DFT results

trigonal CdHgZn₂S₄ (space group P3m1) by PBE -> conventional cell volume (8 atoms) 185.5 Å³, volume per atom 23.19 Å³
PbSnSe2 (space group Pmn21) by r2SCANh -> conventional cell volume 233.0 Å³, number of atoms in the cell 8, volume per atom 29.13 Å³
Ti2SnO5 (space group Pmmn) by r2SCAN -> unit cell volume (16 atoms) 205.6 Å³
monoclinic Li₄Zn₇Ge₃P₁₀ (space group C2) by r2SCAN+rVV10 -> volume of the conventional unit cell (Z = 2) 840.5 Å³
tetragonal WCu₂Al (space group P4mm) by r2SCAN -> cell volume V 52.88 Å³, number of atoms in the cell 4
Ba2Cu2Al (space group R-3m) by r2SCAN+rVV10 -> conventional cell volume (hexagonal axes) 457.5 Å³, number of atoms in the cell 15
rhombohedral RhTe₆I₃ (space group R3̄c) by r2SCAN+D4 -> conventional cell volume (hexagonal axes, 60 atoms) 2096 Å³
cristobalite-like boron phosphate by PBEsol -> unit cell volume (12 atoms) 128.3 Å³
trigonal ScHf₂Pb₂N₂ (space group P3̄m1) by r2SCAN -> unit cell volume 133.0 Å³, number of formula units Z 1, volume per atom 19.00 Å³
clinoenstatite-type magnesium metagermanate by PET-MAD-S 1.6 (machine-learned potential) -> unit cell volume (Z = 8) 434.3 Å³
hexagonal Ru₂Si (space group P6̄2m) by MACE-MPA-0 (machine-learned potential) -> unit cell volume (9 atoms) 121.6 Å³
trigonal CdZn₅S₃Se₃ (space group P3m1) by Stillinger-Weber (force field) -> volume of the conventional unit cell 266.2 Å³, number of atoms in the cell 12, volume per atom 22.18 Å³
TiTaAu (space group P4/nmm) by SCAN -> unit cell volume (Z = 2) 101.0 Å³
monoclinic Mn₃Ge₅Br₁₆ (space group C2/m) by r2SCAN -> unit cell volume 1435 Å³, number of atoms in the cell 48
rhombohedral Cs₂FBr (space group R3̄m) by vdW-DF-cx -> volume of the conventional unit cell (hexagonal axes, 12 atoms) 418.7 Å³
monoclinic Bi₂HgF₈ (space group C2/m) by PBEsol -> unit cell volume (22 atoms) 303.2 Å³, volume per atom 13.78 Å³
tetragonal ErAu₂ (space group I4/mmm) by PBE+D3 -> unit cell volume 119.6 Å³, number of atoms in the cell 6
cubic LiCu₃HfTe₄ (space group P4̄3m) by r2SCAN+rVV10 -> cell volume (9 atoms) 229.0 Å³
tetragonal ordered Ni₇Ge₀.₅Si₀.₅ (space group P4/mmm) by r2SCAN -> unit cell volume 170.6 Å³, number of atoms in the cell 16, volume per atom 10.66 Å³
KNaEuNbO5 (space group P4/nmm) by r2SCAN -> conventional cell volume 264.4 Å³, number of formula units Z 2
Bi2O2Te (space group I4/mmm) by r2SCAN+D4 -> cell volume (10 atoms) 201.0 Å³
cubic Rb₂SeI₆ (space group Fm3̄m) by SCAN -> cell volume V (Z = 4) 1499 Å³
rhombohedral ordered HgTe₀.₅S₀.₅ (space group R3̄m) by PBEsol -> conventional cell volume (hexagonal axes) 285.0 Å³, number of atoms in the cell 12, volume per atom 23.75 Å³
tetragonal iridium oxide (space group P4₂/mnm) by HISS+SOC -> unit-cell volume 62.47 Å³, number of atoms in the cell 6
tetragonal Mn₃Ga (space group I4/mmm) by r2SCAN -> conventional cell volume (Z = 2) 115.2 Å³
rhombohedral NaCrMo₃N₅ (space group R3m) by r2SCAN -> volume of the conventional unit cell (hexagonal axes) 303.6 Å³, number of formula units Z 3
monoclinic W₃Ti₂Si₄ (space group C2/m) by r2SCAN -> unit-cell volume 260.8 Å³, number of atoms in the cell 18
Fe2Co3Ni4 (space group C2/m) by r2SCAN+rVV10 -> cell volume V 194.6 Å³, number of formula units Z 2
trigonal barium zincate (space group P3₁21) by PBEsol -> unit cell volume 201.1 Å³, number of atoms in the cell 12
monoclinic Pb₃Pt₂S₄Se (space group Cm) by MACE-MPA-0 (machine-learned potential) -> volume of the unit cell 470.7 Å³, number of atoms in the cell 20
tetragonal CoNi₄Ga₆ (space group P4/mmm) by r2SCAN -> cell volume V 139.2 Å³, number of atoms in the cell 11
tetragonal V₄N₅ (space group I4/m) by PET-MAD-S 1.6 (machine-learned potential) -> unit-cell volume 162.2 Å³, number of formula units Z 2